Calculated properties

alpha-Ta5Si3 (space group I4/mcm) by SevenNet-l3i5 (machine-learned potential) → cell volume 514.2 Å³, number of formula units Z 4
rhombohedral Ta3Mo4 (space group R-3m) by r2SCAN → conventional cell volume (hexagonal axes, Z = 3) 346.8 Å³
cubic Cs2LiTaO4 (space group Pm-3n) by PBE0 → volume of the conventional unit cell 1274 Å³, number of formula units Z 6
tetragonal HfIrCu2 (space group P4/mmm) by rev-vdW-DF2 → conventional cell volume 58.39 Å³, number of formula units Z 1
rhombohedral CdSnAsSb (space group R3m) by r2SCAN+D3(BJ) → unit cell volume (hexagonal axes) 373.0 Å³, number of formula units Z 3
hexagonal Ga2TeSe (space group P-6m2) by PBE+D3(BJ) → unit cell volume 218.2 Å³, number of atoms in the cell 8
monoclinic TiNb2N3 (space group C2/m) by PBE → unit cell volume (Z = 4) 249.6 Å³
trigonal HfZr2O6 (space group P-3m1) by PBEsol → volume of the conventional unit cell 96.68 Å³, number of formula units Z 1, volume per atom 10.74 Å³
orthorhombic K2TlBr3 (space group Immm) by r2SCAN → cell volume (Z = 2) 438.2 Å³, volume per atom 36.52 Å³
tetragonal RhPb2 (space group I4/mcm) by PBEsol → unit cell volume (Z = 4) 259.2 Å³
HgF2 (space group Pnma) by PBEsol+D3(BJ) → unit cell volume (12 atoms) 152.2 Å³
trigonal NiWTe (space group P3m1) by LDA → unit cell volume 49.40 Å³, number of formula units Z 1
tetragonal tantalum trialuminide (space group I4/mmm) by optB88-vdW → cell volume V (Z = 4) 256.2 Å³, volume per atom 16.01 Å³
tetragonal CuAg2VTe4 (space group P-42m) by AM05 → cell volume (8 atoms) 238.7 Å³
half-Heusler ZrCoSb by r2SCAN → cell volume (12 atoms) 222.9 Å³
monoclinic GaAl6NAs6 (space group Cm) by PET-MAD-S 1.6 (machine-learned potential) → conventional cell volume 576.8 Å³, number of atoms in the cell 28, volume per atom 20.60 Å³